Computed values

Within r2SCAN, TiMnAs (P-62m) is found to have a volume of the conventional unit cell of 132.1 Å³ and a number of atoms in the cell of 9.
Within rVV10, TaMoTiSe$_6$ (No. 156) is found to have a volume of the unit cell (9 atoms) of 198.7 Å³.
Within PBEsol, Al$_4$PAs$_2$Sb (No. 82) is found to have a volume of the conventional unit cell (16 atoms) of 379.4 Å³.
Within r2SCAN+D3(BJ), InBN$_2$ (No. 146) is found to have a unit cell volume (hexagonal axes, Z = 9) of 440.4 Å³ and a volume per atom of 12.23 Å³.
Within MACE-MPA-0 (machine-learned potential), Pd$_8$TaZr (No. 65) is found to have a volume of the unit cell of 324.9 Å³ and a number of atoms in the cell of 20.
TaRbI$_6$ (No. 166) was studied in r2SCAN (remark: doubtful: it relaxed to a cell whose proportions differ from the given one's by over 8%), where its volume of the conventional unit cell (hexagonal axes) equals 1076 Å³ and its number of formula units Z equals 3.
Within r2SCAN, MnCe2Se4 (Pc) is found to have a cell volume V (14 atoms) of 380.4 Å³.
Within PBE, MoVO$_5$ (No. 107) is found to have a conventional cell volume of 233.8 Å³ and a number of formula units Z of 2.
Within PBEsol, PdZrHfMg (No. 99) is found to have a unit cell volume (4 atoms) of 77.66 Å³.
Within LDA, Cd$_3$Mg$_2$S$_3$Te$_2$ (No. 160) is found to have a cell volume (hexagonal axes, 30 atoms) of 819.6 Å³ and a volume per atom of 27.32 Å³.
CoCuCsF$_6$ (No. 15) was studied in r2SCAN+U, where its unit cell volume equals 549.4 Å³ and its number of atoms in the cell equals 36.
Within SevenNet-0 (machine-learned potential), BaAgF6 (R-3m) is found to have a unit-cell volume (hexagonal axes) of 375.8 Å³ and a number of formula units Z of 3.
Within MACE-MPA-0 (machine-learned potential), pyrite-type RuS2 (Pa-3) is found to have a unit-cell volume (Z = 4) of 183.8 Å³ and a volume per atom of 15.32 Å³.
Within r2SCAN, PbZr$_4$C$_3$ (No. 166) is found to have a unit cell volume (hexagonal axes, Z = 3) of 381.1 Å³ and a volume per atom of 15.88 Å³.
In2O (P-3m1) was studied in r2SCAN, where its volume of the conventional unit cell equals 115.9 Å³ and its number of formula units Z equals 2.
Within r2SCAN, hcp Co (P63/mmc) is found to have a unit cell volume of 21.25 Å³, a number of atoms in the cell of 2 and a volume per atom of 10.63 Å³.
Within SevenNet-l3i5 (machine-learned potential), CuNi$_3$Rh$_3$ (No. 8) is found to have a unit cell volume of 176.1 Å³ and a number of atoms in the cell of 14.
Cr$_3$Nb$_3$C$_2$N$_4$ (No. 156) was studied in r2SCAN, where its unit cell volume (Z = 1) equals 120.0 Å³.
Mn$_3$V$_2$ (No. 139) was studied in PBEsol, where its conventional cell volume equals 112.4 Å³ and its number of atoms in the cell equals 10.
Within LDA, SrSi (Cmcm) is found to have a unit cell volume of 206.9 Å³, a number of formula units Z of 4 and a volume per atom of 25.86 Å³.
monoclinic GaAlO3 (C2/m) was studied in SevenNet-0 (machine-learned potential), where its unit cell volume (20 atoms) equals 203.6 Å³.
Within r2SCAN, Sr$_5$Sb$_2$O$_2$ (No. 62) is found to have a cell volume (Z = 4) of 1065 Å³.
Within r2SCAN+U, CoLuO$_3$ (No. 185) is found to have a volume of the unit cell of 351.3 Å³ and a number of formula units Z of 6.
Within mBEEF, MgGeAs$_2$ (No. 122) is found to have a conventional cell volume (Z = 4) of 394.6 Å³ and a volume per atom of 24.66 Å³.
Within r2SCAN, Rb2Li6Pd (P-3m1) is found to have a unit cell volume (9 atoms) of 285.9 Å³.
Within PET-MAD-S 1.6+D3(BJ) (machine-learned potential), Bi$_4$S$_4$Br$_3$Cl (No. 6) is found to have a cell volume V of 324.9 Å³ and a number of atoms in the cell of 12.
Within rVV10, HfGeSn$_2$O$_8$ (No. 25) is found to have a conventional cell volume of 139.0 Å³ and a number of atoms in the cell of 12.
Within r2SCAN, IrFeO$_4$ (No. 65) is found to have a volume of the conventional unit cell (Z = 2) of 125.9 Å³.
Within bond-order (force field), wurtzite ZnTe (P63mc) is found to have a unit cell volume (4 atoms) of 109.6 Å³.
LuLa$_2$O$_3$ (No. 164) was studied in TM, where its volume of the unit cell equals 92.76 Å³, its number of formula units Z equals 1 and its volume per atom equals 15.46 Å³.
AlAgLa$_2$ (No. 225) was studied in r2SCAN, where its unit cell volume equals 452.3 Å³ and its number of atoms in the cell equals 16.
Within rSCAN, rock-salt InAs (No. 225) is found to have a cell volume (8 atoms) of 183.1 Å³.